First-principles data

rev-vdW-DF2 run on Na₂ZnGe₂Se₆ (I4/mcm) finished: unit cell volume (44 atoms) = 1144 Å³
HSE06 run on magnesium germanium phosphide (I4̄2d) finished: unit cell volume = 352.6 Å³, number of formula units Z = 4
SevenNet-0 (machine-learned potential) run on α-quartz silicon dioxide (P3₂21) finished: unit cell volume = 120.3 Å³, number of formula units Z = 3, volume per atom = 13.37 Å³
r²SCAN run on BaYAlTiO₆ (Cm) finished: unit cell volume = 930.4 Å³, number of atoms in the cell = 80, volume per atom = 11.63 Å³
PBE run on Cs₃PdAu (Pnma) finished: unit cell volume = 978.0 Å³, number of atoms in the cell = 20
r²SCAN run on Pa₃B₂C₄ (Immm) finished: unit cell volume (Z = 2) = 231.5 Å³, volume per atom = 12.86 Å³
PET-MAD-S 1.6 (machine-learned potential) run on defect chalcopyrite CdAl₂Te₄ finished: unit cell volume (14 atoms) = 460.9 Å³
r2SCAN+rVV10 run on Ti2Bi2N (R-3m) finished: unit cell volume (hexagonal axes, Z = 3) = 293.7 Å³
r²SCAN run on Li₉Fe₂Pd₉ (P4mm) finished: unit cell volume = 263.4 Å³, number of formula units Z = 1, volume per atom = 13.17 Å³
GFN1-xTB (tight binding) run on ScB₇P₈ (P6̄m2) finished: unit cell volume = 247.8 Å³, number of formula units Z = 1, volume per atom = 15.49 Å³
r²SCAN run on Zr₂SiO₆ (P2₁/c) finished: unit cell volume = 407.9 Å³, number of atoms in the cell = 36, volume per atom = 11.33 Å³
PET-MAD-S 1.6 (machine-learned potential) run on TeSe (I4/mmm) finished: unit cell volume = 437.5 Å³, number of formula units Z = 8
r²SCAN run on Hf₃GeO₈ (I4̄2m) finished: unit cell volume = 259.4 Å³, number of formula units Z = 2
rSCAN run on Rb2NbCl6 (Fm-3m) finished: unit cell volume = 996.5 Å³, number of atoms in the cell = 36
r²SCAN run on BiTi₄N₂S (P6̄m2) finished: unit cell volume (Z = 1) = 109.9 Å³
PBEsol run on RbBi (P4/mmm) finished: unit cell volume (2 atoms) = 70.52 Å³, volume per atom = 35.26 Å³
N12 run on Sr₂MnReSi₂ (P4̄m2) finished: unit cell volume (Z = 1) = 137.2 Å³
r2SCAN+rVV10 run on Tl₂Ag₂SiS₄ (C2/c) finished: unit cell volume (Z = 4) = 843.1 Å³
r2SCAN+rVV10 run on Li6LaSb2As (R3m) finished: unit cell volume (hexagonal axes) = 584.1 Å³, number of formula units Z = 3
PBEsol run on nickel niobate (P4̄2₁m) finished: unit cell volume = 200.6 Å³, number of atoms in the cell = 18
SevenNet-l3i5 (machine-learned potential) run on ZrGe3O8 (Cm) finished: unit cell volume (Z = 2) = 286.8 Å³
PBEsol run on bismuth oxide fluoride (Fddd) finished: unit cell volume (48 atoms) = 739.1 Å³
HSE06 run on CaLa (P3̄m1) finished: unit cell volume (4 atoms) = 167.0 Å³
r²SCAN run on Ca₃RuO₆ (P2₁/c) finished: unit cell volume = 252.4 Å³, number of formula units Z = 2
PBE0 run on Ni3Ti-type ZrPd₃ finished: unit cell volume (16 atoms) = 254.7 Å³
SevenNet-l3i5 (machine-learned potential) run on Mg₂Rh₂Al (P4/mbm) finished: unit cell volume (Z = 2) = 168.2 Å³, volume per atom = 16.82 Å³
BEEF-vdW run on Sc₂CF₂ MXene (P3̄m1) finished: unit cell volume (5 atoms) = 67.68 Å³
r²SCAN run on PrCu₂In (Fm3̄m) finished: unit cell volume (Z = 4) = 311.2 Å³, volume per atom = 19.45 Å³
PET-MAD-S 1.6 (machine-learned potential) run on Pb₂SiGeC₂ (P3m1) finished: unit cell volume = 115.4 Å³, number of atoms in the cell = 6, volume per atom = 19.24 Å³
MACE-MPA-0 (machine-learned potential) run on sodium perrhenate (I4₁/amd) finished: unit cell volume = 420.8 Å³, number of formula units Z = 4
PBEsol run on Sr₃InAlSi₂ (Imm2) finished: unit cell volume = 392.4 Å³, number of formula units Z = 2
HSE06 run on Ga₃AlBi₃N (Pmm2) finished: unit cell volume (Z = 1) = 191.2 Å³, volume per atom = 23.89 Å³